Simulation summary

TiMnCu₄Ga₂ (P4/mmm, tetragonal); r2SCAN; shear modulus 44.4 GPa; Young's modulus 120 GPa; Poisson ratio 0.36; density 7.84 g/cm³; hydrostatic bulk modulus 139 GPa; universal anisotropy index 6.9
Ni₃Ir₈ (C2/m, monoclinic); r2SCAN; shear modulus 171 GPa; Young's modulus 436 GPa; Poisson ratio 0.28; density 19.4 g/cm³; hydrostatic bulk modulus 325 GPa; universal anisotropy index 0.37
Ga4AlAs5 (R3m); r2SCAN+rVV10; shear modulus 47 GPa; Young's modulus 117 GPa
YRu2Ga2C (P4/mmm); r2SCAN; shear modulus 96.3 GPa; Young's modulus 244 GPa; Poisson ratio 0.27; density 8.04 g/cm³; hydrostatic bulk modulus 170 GPa; universal anisotropy index 0.54
Yb₂Cr₂C₃ (C2/m, monoclinic); r2SCAN; shear modulus 58.8 GPa; Young's modulus 153 GPa; Poisson ratio 0.30; density 8.65 g/cm³; hydrostatic bulk modulus 125 GPa; universal anisotropy index 1.4
ZrMn₃Rh₄ (Im-3m, cubic); r2SCAN; shear modulus 82.5 GPa; Young's modulus 215 GPa; Poisson ratio 0.30; density 9.28 g/cm³; hydrostatic bulk modulus 179 GPa; universal anisotropy index 0.14
Ca3NbO6 (P21/c); r2SCAN; shear modulus 54.2 GPa; Young's modulus 141 GPa; Poisson ratio 0.30; density 3.87 g/cm³; hydrostatic bulk modulus 117 GPa; universal anisotropy index 0.27
RhAs₂ (Pnnm, orthorhombic); r2SCAN; shear modulus 80.4 GPa; Young's modulus 203 GPa; Poisson ratio 0.26; density 7.96 g/cm³; hydrostatic bulk modulus 139 GPa; universal anisotropy index 1.4 [observed: RhAs2 (CoSb2 type, P21/c): density = 8.15 g/cm³ (X-ray density, X-ray diffraction)]
WCrIr₆ (P-6m2, hexagonal); r2SCAN; shear modulus 190 GPa; Young's modulus 481 GPa; Poisson ratio 0.27; density 20.4 g/cm³; hydrostatic bulk modulus 345 GPa; universal anisotropy index 0.22
MgIn₂S₄ (P-1, triclinic); r2SCAN+rVV10; shear modulus 18.6 GPa; Young's modulus 48.5 GPa; Poisson ratio 0.30; density 3.82 g/cm³; hydrostatic bulk modulus 38.3 GPa; universal anisotropy index 1.1 [observed: MgIn2S4 (spinel, Fd-3m): density = 4.132 g/cm³ (X-ray density)]
Tl₃PS₄ (Pnma, orthorhombic); r2SCAN+rVV10; shear modulus 5.7 GPa; Young's modulus 15.9 GPa; Poisson ratio 0.39; density 6.06 g/cm³; hydrostatic bulk modulus 23.3 GPa; universal anisotropy index 4.4 [observed: density = 6.04 g/cm³ (K3PS4 type, X-ray density, X-ray diffraction)]
HfTiMoPd (P4mm, tetragonal); r2SCAN; shear modulus 55.2 GPa; Young's modulus 149 GPa; Poisson ratio 0.35; density 10.5 g/cm³; hydrostatic bulk modulus 167 GPa; universal anisotropy index 0.35